Computed values

PBEsol gives RbAu3Se2 (P-3m1) a unit cell volume of 168.0 Å³, a number of atoms in the cell of 6 and a volume per atom of 28.00 Å³.
r²SCAN gives Sc₆Ru₃Ir₂ (Immm, no. 71) a unit cell volume (Z = 2) of 389.7 Å³.
optB86b-vdW predicts that WI₂F₆ (C2/m, no. 12) has a unit cell volume (Z = 2) of 422.3 Å³.
PBE+U predicts that MgFeNi₄O₈ (F-43m, no. 216) has a unit cell volume of 584.1 Å³ and a number of formula units Z of 4.
PBE+U predicts that inverse trirutile Cr₂WO₆ has a unit cell volume (18 atoms) of 197.5 Å³ and a volume per atom of 10.97 Å³.
rev-vdW-DF2 predicts that Ta₂Sn₃Te₁₀ (P-3m1, no. 164) has a unit cell volume of 448.3 Å³, a number of atoms in the cell of 15 and a volume per atom of 29.89 Å³.
r²SCAN predicts that Mn₂Al₂As (C2/m, no. 12) has a unit cell volume (10 atoms) of 157.8 Å³.
rev-vdW-DF2 predicts that 1T-SnSe₂ has a unit cell volume of 78.81 Å³ and a number of formula units Z of 1.
PBEsol predicts that MnCo3 (I4/mmm) (remark: doubtful) has a unit cell volume (Z = 4) of 164.1 Å³.
r²SCAN predicts that Mg3Pt2 (Immm) has a unit cell volume (10 atoms) of 176.9 Å³ and a volume per atom of 17.69 Å³.
PBE gives CaMgH₄ (P2₁/m, no. 11) a unit cell volume of 128.7 Å³ and a number of formula units Z of 2.
r²SCAN predicts that Li₃YN₂ (Ia-3, no. 206) has a unit cell volume of 1140 Å³ and a number of formula units Z of 16.
r2SCAN+D4 gives AgBiS2 (Pnnm) a unit cell volume of 187.3 Å³ and a number of atoms in the cell of 8.
Stillinger-Weber (force field) gives Zn₅SSe₄ (R3m, no. 160) a unit cell volume (hexagonal axes) of 666.2 Å³, a number of formula units Z of 3 and a volume per atom of 22.21 Å³.
rVV10 gives Ca₃GeO₅ (P-43m, no. 215) a unit cell volume of 133.2 Å³ and a number of formula units Z of 1.
PET-OMAD-S+D3(BJ) (machine-learned potential) predicts that BiSbS₂Br₂ (P-1, no. 2) has a unit cell volume of 296.6 Å³ and a number of formula units Z of 2.
PBEsol gives rutile IrO₂ a unit cell volume of 62.88 Å³ and a number of atoms in the cell of 6.
HSE06 predicts that Sn4CGe3 (P3m1) has a unit cell volume of 202.5 Å³ and a number of formula units Z of 1.
vdW-DF-cx predicts that beta-Sn (I41/amd) has a unit cell volume of 111.8 Å³ and a number of atoms in the cell of 4.
r²SCAN gives Ti5Mn3N (P4/mmm) a unit cell volume (Z = 1) of 118.5 Å³.
PET-OMat-S (machine-learned potential) predicts that SnPb5SiC (I-4) has a unit cell volume of 518.2 Å³ and a number of atoms in the cell of 16.
PBEsol gives Pb₂SnS₂Se (I4mm, no. 107) a unit cell volume of 311.8 Å³, a number of atoms in the cell of 12 and a volume per atom of 25.98 Å³.
HSE06 predicts that NaCaInSb₂ (Cmc2₁, no. 36) has a unit cell volume (20 atoms) of 583.4 Å³.
r²SCAN gives ScMn₂Si₂ (I4/mmm, no. 139) a unit cell volume of 147.0 Å³ and a number of formula units Z of 2.
r²SCAN gives CePd₅As (R-3, no. 148) a unit cell volume (hexagonal axes) of 735.0 Å³, a number of atoms in the cell of 42 and a volume per atom of 17.50 Å³.
r²SCAN predicts that LaIr3 (R-3m) has a unit cell volume (hexagonal axes) of 667.4 Å³, a number of formula units Z of 9 and a volume per atom of 18.54 Å³.
r²SCAN gives LaAu7Zn5 (Imm2) a unit cell volume (Z = 2) of 454.2 Å³.
PBEsol gives Ba2MnO3 (P-3m1) a unit cell volume of 101.7 Å³ and a number of atoms in the cell of 6.
PBE predicts that NaBTe2 (Amm2) has a unit cell volume (Z = 2) of 257.0 Å³ and a volume per atom of 32.12 Å³.
r2SCAN+U predicts that NaCe(SO₄)₂·H₂O (P3₂, no. 145) has a unit cell volume of 547.6 Å³ and a number of atoms in the cell of 45.
r²SCAN gives Ti₄Rh₂In₅ (P2/m, no. 10) a unit cell volume of 206.0 Å³, a number of formula units Z of 1 and a volume per atom of 18.73 Å³.
LDA gives SrCaBr₂ (R-3m, no. 166) a unit cell volume (hexagonal axes) of 424.6 Å³ and a number of formula units Z of 3.